r2SCAN+rVV10 with HSE06 band edges predicts that substitutional nitrogen on the tellurium site in Cd5TeS4 (I-4m2, tetragonal) (remark: further charges may be stable) has a (0/1-) thermodynamic transition level above the valence band edge of 0.26 eV and a (0/1-) thermodynamic transition level below the conduction band edge of 1.12 eV.

PBE0 gives a nitrogen-site vacancy next to substitutional sulfur on the nitrogen site in BN (F-43m, cubic) (remark: S_N–v_N(0) can rearrange into a lower defect; S_N–v_N can rearrange into a lower defect) a (1+/0) thermodynamic transition level above the valence band edge of 3.95 eV.

PBE0 predicts that substitutional strontium on the hafnium site next to substitutional lanthanum on the hafnium site in monoclinic HfO2 (remark: the host may rearrange around La_Hf–Sr_Hf(0); the host may rearrange around La_Hf–Sr_Hf(-1)) has a (0/1-) thermodynamic transition level above the valence band edge of 1.28 eV.

r2SCAN with HSE06 band edges predicts that a tantalum-site vacancy in NaBa3TaO6 (R-3c, rhombohedral) (remark: further charges may be stable) has a (2+/1+) thermodynamic transition level above the valence band edge of 1.22 eV, a (2+/1+) thermodynamic transition level below the conduction band edge of 3.70 eV, a (1+/0) thermodynamic transition level above the valence band edge of 1.29 eV, a (1+/0) thermodynamic transition level below the conduction band edge of 3.64 eV, a (0/1-) thermodynamic transition level above the valence band edge of 1.58 eV and a (0/1-) thermodynamic transition level below the conduction band edge of 3.34 eV.

r2SCAN with HSE06 band edges gives substitutional silicon on the aluminum site in Rb2NaAl6F21 (C2, monoclinic) (site 4c at 0.19 0.22 0.31) (remark: By its imaginary polar vibration the perfect crystal would distort at 0 K, and these numbers are for the undistorted form) a (1+/1-) thermodynamic transition level above the valence band edge of 7.96 eV and a (1+/1-) thermodynamic transition level below the conduction band edge of 1.61 eV.

r2SCAN with HSE06 band edges predicts that a boron-site vacancy in La3BO3N2 (Pnma, orthorhombic) has a (3+/2+) thermodynamic transition level above the valence band edge of 0.78 eV, a (3+/2+) thermodynamic transition level below the conduction band edge of 1.37 eV, a (2+/1+) thermodynamic transition level above the valence band edge of 1.13 eV, a (2+/1+) thermodynamic transition level below the conduction band edge of 1.02 eV, a (1+/0) thermodynamic transition level above the valence band edge of 1.49 eV and a (1+/0) thermodynamic transition level below the conduction band edge of 0.66 eV.

DD-RSH-CAM gives an oxygen-site vacancy in rhombohedral BiAlO3 (remark: further charges may be stable) a (2+/0) thermodynamic transition level above the valence band edge of 3.26 eV, a (2+/0) thermodynamic transition level below the conduction band edge of 1.43 eV, a (0/2-) thermodynamic transition level above the valence band edge of 4.24 eV and a (0/2-) thermodynamic transition level below the conduction band edge of 0.45 eV.

r2SCAN with HSE06 band edges predicts that interstitial nitrogen in Ti3O3N2 (Cm, monoclinic) has a (0/1-) thermodynamic transition level above the valence band edge of 1.68 eV and a (0/1-) thermodynamic transition level below the conduction band edge of 1.30 eV.

HSE06 predicts that substitutional magnesium on the aluminum site next to substitutional lithium on the aluminum site in wurtzite AlN has a (1+/0) thermodynamic transition level above the valence band edge of 0.35 eV, a (1+/0) thermodynamic transition level below the conduction band edge of 5.25 eV, a (0/1-) thermodynamic transition level above the valence band edge of 0.92 eV, a (0/1-) thermodynamic transition level below the conduction band edge of 4.68 eV, a (1-/2-) thermodynamic transition level above the valence band edge of 1.59 eV and a (1-/2-) thermodynamic transition level below the conduction band edge of 4.01 eV.

DD-RSH-CAM gives substitutional fluorine on the sulfur site in orthorhombic GeS2 (site 16b at 0.09 0.27 0.41) a (1+/0) thermodynamic transition level above the valence band edge of 2.34 eV, a (1+/0) thermodynamic transition level below the conduction band edge of 2.04 eV, a (0/1-) thermodynamic transition level above the valence band edge of 2.85 eV and a (0/1-) thermodynamic transition level below the conduction band edge of 1.52 eV.

r2SCAN+rVV10 with HSE06 band edges gives Cl on O's site in beta-PbO (Pbcm) a (1+/0) thermodynamic transition level above the valence band edge of 2.95 eV and a (1+/0) thermodynamic transition level below the conduction band edge of 0.00 eV.

r2SCAN+rVV10 with HSE06 band edges gives As vacancy in GeAsSe (Pnna) a (2+/1+) thermodynamic transition level above the valence band edge of 0.10 eV, a (2+/1+) thermodynamic transition level below the conduction band edge of 2.16 eV, a (1+/0) thermodynamic transition level above the valence band edge of 0.70 eV, a (1+/0) thermodynamic transition level below the conduction band edge of 1.57 eV, a (0/1-) thermodynamic transition level above the valence band edge of 0.87 eV and a (0/1-) thermodynamic transition level below the conduction band edge of 1.40 eV.

HSE06 predicts that interstitial Sn in La2SnS5 (Pbam) (remark: further charges may be stable) has a (4+/2+) thermodynamic transition level above the valence band edge of 0.05 eV, a (4+/2+) thermodynamic transition level below the conduction band edge of 0.54 eV, a (2+/1+) thermodynamic transition level above the valence band edge of 0.57 eV, a (2+/1+) thermodynamic transition level below the conduction band edge of 0.02 eV, a (1+/0) thermodynamic transition level above the valence band edge of 0.59 eV and a (1+/0) thermodynamic transition level below the conduction band edge of 0.00 eV.

r2SCAN+rVV10 with HSE06 band edges predicts that substitutional iron on the germanium site in BaGeSiS4 (P2_1/m, monoclinic) has a (1+/0) thermodynamic transition level above the valence band edge of 0.94 eV, a (1+/0) thermodynamic transition level below the conduction band edge of 2.46 eV, a (0/1-) thermodynamic transition level above the valence band edge of 2.66 eV and a (0/1-) thermodynamic transition level below the conduction band edge of 0.74 eV.

HSE06 gives substitutional silicon on the indium site next to substitutional carbon on the oxygen site in bixbyite In2O3 (remark: C_O–Si_In(+5) has rearranged away from the named sites; C_O–Si_In(+5) may not be converged; C_O–Si_In(+4) has rearranged away from the named sites) a (5+/4+) thermodynamic transition level above the valence band edge of 1.92 eV and a (5+/4+) thermodynamic transition level below the conduction band edge of 0.68 eV.

r2SCAN with HSE06 band edges gives a hydrogen interstitial in B4C (Cm, monoclinic) a (1+/1-) thermodynamic transition level above the valence band edge of 2.35 eV and a (1+/1-) thermodynamic transition level below the conduction band edge of 1.45 eV.